DFT results

trigonal Cd<sub>2</sub>TeSe (P3m1), holes | r2SCAN with spin–orbit coupling (remark: The undoped crystal's own electrons and holes change the coefficient by 10 μV/K or more up to 10¹⁸ per cm³ at 600 K and up to 10¹⁹ at 900 K, and the second set's often at heavier doping and lower temperature too. Those values, of which some even have their sign reversed, hang on the gap, and on giving electrons and holes the same relaxation time. r2SCAN usually makes a gap too narrow. HSE06 gives these bands a gap of 0.78 eV) | maximum power factor divided by relaxation time at 300 K: 3.7 ×10¹⁰ W/(m K² s) | maximum power factor divided by relaxation time at 600 K: 10 ×10¹⁰ W/(m K² s) | maximum power factor divided by relaxation time at 900 K: 18 ×10¹⁰ W/(m K² s)
rhombohedral BiSbTe<sub>3</sub> (R3m), electrons as charge carriers | r2SCAN with spin–orbit coupling (remark: The undoped crystal's own electrons and holes change the coefficient by 10 μV/K or more up to 10¹⁹ per cm³ at 300 K, up to 10¹⁹ at 600 K and up to 10²⁰ at 900 K, and the second set's often at heavier doping and lower temperature too. Those values, of which some even have their sign reversed, hang on the gap, and on giving electrons and holes the same relaxation time. r2SCAN usually makes a gap too narrow. HSE06 gives these bands a gap of 0.06 eV) | peak thermoelectric power factor per relaxation time at 600 K for a thermopower magnitude of 100 μV/K or more: 10 ×10¹⁰ W/(m K² s)
tetragonal AgCu<sub>2</sub>AsS<sub>4</sub> (I-42m), electrons as charge carriers | HSE06 with spin–orbit coupling | peak thermoelectric power factor per relaxation time at 300 K for a thermopower magnitude of 100 μV/K or more: 6.5 ×10¹⁰ W/(m K² s)
orthorhombic YMgScS<sub>4</sub> (Imma), holes | HSE06 with spin–orbit coupling | peak thermoelectric power factor per relaxation time at 300 K for a thermopower magnitude of 100 μV/K or more: 11 ×10¹⁰ W/(m K² s)
tetragonal CuGaSiSe<sub>4</sub> (I-4), electrons as charge carriers | r2SCAN with spin–orbit coupling | peak thermoelectric power factor per relaxation time at 300 K for a thermopower magnitude of 100 μV/K or more: 3.3 ×10¹⁰ W/(m K² s) | peak thermoelectric power factor per relaxation time at 600 K for a thermopower magnitude of 100 μV/K or more: 20 ×10¹⁰ W/(m K² s)
rhombohedral CdZn<sub>4</sub>Se<sub>5</sub> (R3m), electrons as charge carriers | HSE06 with spin–orbit coupling | maximum power factor divided by relaxation time at 300 K: 1.4 ×10¹⁰ W/(m K² s) | maximum power factor divided by relaxation time at 600 K: 3.9 ×10¹⁰ W/(m K² s) | maximum power factor divided by relaxation time at 900 K: 7.0 ×10¹⁰ W/(m K² s)
trigonal Cd<sub>2</sub>SeS (P3m1), holes | HSE06 with spin–orbit coupling | maximum power factor divided by relaxation time at 300 K: 5.3 ×10¹⁰ W/(m K² s) | maximum power factor divided by relaxation time at 600 K: 17 ×10¹⁰ W/(m K² s) | maximum power factor divided by relaxation time at 900 K: 33 ×10¹⁰ W/(m K² s)
PbFCl-type PbIF, holes | r2SCAN with spin–orbit coupling | maximum power factor divided by relaxation time at 300 K: 11 ×10¹⁰ W/(m K² s) | maximum power factor divided by relaxation time at 600 K: 26 ×10¹⁰ W/(m K² s) | maximum power factor divided by relaxation time at 900 K: 40 ×10¹⁰ W/(m K² s)
CdZnSe2 (P3m1), holes | HSE06 with spin–orbit coupling | peak thermoelectric power factor per relaxation time at 300 K for a thermopower magnitude of 100 μV/K or more: 3.8 ×10¹⁰ W/(m K² s)
huntite-type LaSc<sub>3</sub>(BO<sub>3</sub>)<sub>4</sub>, electrons as charge carriers | r2SCAN with spin–orbit coupling (remark: The electrons are so heavy that they may hop rather than move in bands, which the calculation assumes) | maximum power factor divided by relaxation time at 300 K: 1.7 ×10¹⁰ W/(m K² s) | maximum power factor divided by relaxation time at 600 K: 2.0 ×10¹⁰ W/(m K² s) | maximum power factor divided by relaxation time at 900 K: 2.3 ×10¹⁰ W/(m K² s)
tetragonal CuAlCl<sub>4</sub> (P-42c), holes | r2SCAN with spin–orbit coupling (remark: The holes are so heavy that they may hop rather than move in bands, which the calculation assumes) | maximum power factor divided by relaxation time at 300 K: 3.0 ×10¹⁰ W/(m K² s) | maximum power factor divided by relaxation time at 600 K: 3.9 ×10¹⁰ W/(m K² s) | maximum power factor divided by relaxation time at 900 K: 3.5 ×10¹⁰ W/(m K² s)
Zn2SiO4 (I-42d), electrons | HSE06 with spin–orbit coupling | maximum power factor divided by relaxation time at 300 K: 2.5 ×10¹⁰ W/(m K² s) | maximum power factor divided by relaxation time at 600 K: 7.0 ×10¹⁰ W/(m K² s) | maximum power factor divided by relaxation time at 900 K: 13 ×10¹⁰ W/(m K² s)